ZnS(110) [F-43m] on Sc<sub>2</sub>Se<sub>3</sub>(001) [Fddd] was studied in r2SCAN+rVV10, where its ideal work of separation equals 1.07 J m-2, its shortest interatomic distance across the interface equals 2.44 Å and its interfacial dipole shift equals 0.392 eV.